r2SCAN, harmonic gives CaRhH3 [Pm-3m] (element: Rh) a r2SCAN frequency of the lowest optical mode at Γ (negative values denote imaginary frequencies) of 171 cm^-1, a r2SCAN maximum zone-center phonon frequency without the nonanalytic correction of 1243 cm^-1, a minimum r2SCAN phonon frequency at cell-doubling zone-boundary points (negative if imaginary) of 105 cm^-1, a frequency of the most unstable phonon mode from r2SCAN (negative, or 0 if all modes are stable) of 0 cm^-1, a highest phonon frequency calculated with r2SCAN of 1429 cm^-1 and a mean phonon wavenumber at the r²SCAN level of 630 cm^-1.
LDA (VWN) gives Ge2In2O5 [P-3m1] a theoretical Eg^dir of 0.386 eV.
r2SCAN meta-GGA gives orthorhombic calcium iron fluoride (Ca₂FeF₆) [Immm] a density of 3.70 g/cm3 and an atomisation energy per atom of 5.13 eV per atom.
r2SCAN+rVV10 predicts that trigonal TlPbBi intermetallic [P3m1] has a mean atomic volume of 30.7 Å³ per atom.
PET-OMat-S (machine-learned potential) gives orthorhombic tantalum vanadium oxide (Ta₃VO₁₀) [Amm2] (remark: without LO-TO splitting) a highest optical phonon frequency at Γ of 994 cm^-1.
an independent-particle absorption spectrum (r2SCAN+rVV10, shifted to HSE06's gap) gives K4HgP2 [R-3m] (remark: by direct transitions alone, 0.59 eV above the indirect gap) an absorption onset (α = 1 μm⁻¹) of 2.28 eV.
PET-MAD-S 1.6 (machine-learned potential) predicts that tetragonal tin silicide (SnSi₅) [I4̄m2] (biaxially strained by -3% in the (001) plane) has a mean atomic volume of 21.6 Å³ per atom.
r2SCAN meta-GGA gives tetragonal zirconium ruthenium platinum silicide (ZrRuPtSi₂) [I4̄m2] a formation energy of -0.93 eV per atom.